tetragonal AlInP$_{2}$ (112) [zincblende (110)]/tetragonal tin dioxide (100) junction | r2SCAN+rVV10 | work of separation 1.26 J/m^2 | shortest distance across the interface 1.68 Å | interfacial dipole -0.552 eV
InAsSe$_{3}$ [C2/m] | r2SCAN+rVV10 | atomic volume 24.9 Å^3/atom
PbNpBr$_{6}$ [R$\bar{3}$] | r2SCAN+rVV10 | electron effective mass m* 4.20 m_0
K$_{2}$LiIrH$_{6}$ [P$\bar{3}$m1] | r2SCAN shifted to the HSE06 gap | n$_{⊥c}$ (λ = 589 nm) 1.76 | n (E ∥ c, λ = 589 nm) 1.82
Na$_{2}$SnF$_{6}$ (sodium hexafluorostannate) [P4$_{2}$/mnm] | DFT-r2SCAN | bulk-to-shear modulus ratio 2.32 | longitudinal wave velocity 4.23 km s⁻¹ | sound velocity v$_{T}$ (shear mode) 2.21 km s⁻¹ | average elastic wave velocity v$_{m}$ 2.48 km s⁻¹ | Debye temp. 304 K | minimum phonon thermal conductivity 0.82 W/(m·K)
In2GaBN4 [Amm2] | DFT-r2SCAN | mass density 6.428 g/cm³ | mean NN distance 1.816 Å | a-axis lattice constant 3.220 Å | b 6.308 Å | lattice parameter c 9.314 Å | mean B-site bond distance (CN = 4) 1.725 Å
Y$_{5}$ScN$_{6}$ [C2/m] | HSE06 + SOC | undoped Seebeck coefficient along the best-conducting direction at 600 K -339 μV/K | undoped Seebeck coefficient along the best-conducting direction at 900 K -231 μV/K | thermopower S at 600 K (undoped, direction of second-highest electrical conductivity) -369 μV/K | thermopower S at 900 K (undoped, direction of second-highest electrical conductivity) -245 μV/K | thermopower S at 600 K (undoped, direction of third-highest electrical conductivity) -369 μV/K | thermopower S at 900 K (undoped, direction of third-highest electrical conductivity) -250 μV/K
NbMnGe [Pnma] | DFT-r2SCAN | D(E$_{F}$) 0.51 per eV per atom
BeHgGeSe$_{4}$ [I$\bar{4}$] | HISS | atomic volume 23.9 Å^3/atom
Sr$_{3}$Fe$_{2}$PbO$_{9}$ [P$\bar{3}$m1] | DFT-r2SCAN | wavenumber of the lowest-lying optical phonon at the Brillouin zone centre (negative if imaginary) -60.99 cm-1
Y4Zr3O12 [P-1], Co on Zr's site, site 1a at 0 0 0 | r2SCAN with HSE06 band edges | number of unpaired spins in charge state +2 3 | number of unpaired spins in charge state -2 3 | number of unpaired spins in charge state -3 2
delafossite YCuO$_{2}$ [R$\bar{3}$m] | DFT-r2SCAN | atomic volume 15.3 Å^3/atom
Ca$_{6}$GaN$_{5}$ [P6$_{3}$/mcm] | r2SCAN + SOC (remark: The undoped crystal's own electrons and holes change the coefficient by 10 μV/K or more up to 10¹⁹ per cm³ at 900 K, and the second set's often at heavier doping and lower temperature too. Those values, of which some even have their sign reversed, hang on the gap, and on giving electrons and holes the same relaxation time. r2SCAN usually makes a gap too narrow) | Seebeck coefficient S$_{a}$ of the undoped material at 600 K -796 μV/K | Seebeck coefficient S$_{a}$ of the undoped material at 900 K -553 μV/K | Seebeck coefficient S$_{c}$ of the undoped material at 600 K -892 μV/K | Seebeck coefficient S$_{c}$ of the undoped material at 900 K -601 μV/K
CoSn$_{2}$ (cobalt distannide) [I4/mcm], $\mathrm{Ru_{Co}}$ defect, substitution level 1/8 | PET-OMat-S (machine-learned potential) | substitutional energy -0.28 eV
Sr5Sb3O [I4/mcm] | r2SCAN+rVV10 | energy above the convex hull 28 meV/atom | cohesive energy per atom 3.99 eV/atom | mass density 4.77 g/cm³ | formation energy per atom including spin-orbit coupling -1.665 eV/atom
Na$_{14}$Cd$_{2}$O$_{9}$ [P$\bar{3}$], at a temperature of 300 K | DFT-r2SCAN | force from third-order IFCs as % of that from second-order IFCs at classical thermal displacements 24 | percent of heat-carrying phonon scattering due to four-phonon processes 7 | 100 × κ$_{C}$/(κ$_{P}$ + κ$_{C}$) 23
ThSiS [I4/mmm] | DFT-r2SCAN | D(E$_{F}$) 0.16 per eV per atom
Sr$_{2}$LaSe$_{3}$ [C2/m] | r2SCAN+rVV10 | interband contribution to ε$_{2}$ at 3 eV 0.39 | interband contribution to ε$_{2}$ at 5 eV 6.2
tetragonal diplatinum silicide (112)/distorted antiperovskite Ca$_{3}$AsN (100) junction | r2SCAN+rVV10 | shortest distance across the interface 2.00 Å | interfacial dipole 3.32 eV
tetragonal InGaAs$_{2}$ (001) [zincblende (100)]/tetragonal zinc tin arsenide (100) interface, lattice match 3 | r2SCAN+rVV10 with HSE06 band edges (remark: not checked against measurements) | valence band offset of InGaAs$_{2}$ with respect to ZnSnAs$_{2}$ -0.02 eV | conduction band offset of InGaAs$_{2}$ with respect to ZnSnAs$_{2}$ -0.11 eV
Ca$_{3}$Cu$_{2}$Sn$_{3}$ [C2/m] | DFT-r2SCAN | D(E$_{F}$) 0.32 per eV per atom
Y$_{2}$Ni$_{2}$Al [C2/c] | DFT-r2SCAN | mean Bader effective charge Q$_{B}$ of Y 1.51 e | mean Bader effective charge Q$_{B}$ of Ni -1.66 e | mean Bader effective charge Q$_{B}$ of Al 0.29 e
melt-quenched amorphous Ge$_{16}$S$_{13}$Se$_{29}$Te$_{42}$ | r2SCAN+rVV10 (remark: a learned potential made the glass) | isochoric specific heat capacity from harmonic phonons at 100 K 0.194 J g⁻¹ K⁻¹ | isochoric specific heat capacity from harmonic phonons at 150 K 0.226 J g⁻¹ K⁻¹ | isochoric specific heat capacity from harmonic phonons at 200 K 0.242 J g⁻¹ K⁻¹ | isochoric specific heat capacity from harmonic phonons at 250 K 0.251 J g⁻¹ K⁻¹ | isochoric specific heat capacity from harmonic phonons at 300 K 0.257 J g⁻¹ K⁻¹ | isochoric specific heat capacity from harmonic phonons at 400 K 0.262 J g⁻¹ K⁻¹
Sc$_{6}$AsPS$_{4}$ [C2/m] | DFT-PBEsol | polycrystalline P-wave velocity 6.894 km s⁻¹ | v$_{t}$ (polycrystal) 3.979 km s⁻¹ | Debye characteristic temperature from elastic data 504.7 K